Computed values

Crystal  Space group  Case  Method  Work function φ [eV]
tetragonal Sc2MgZr  P4/mmm, tetragonal  (1 0 0) surface, terminated by 2 Sc, with MgZr beneath  r²SCAN  2.97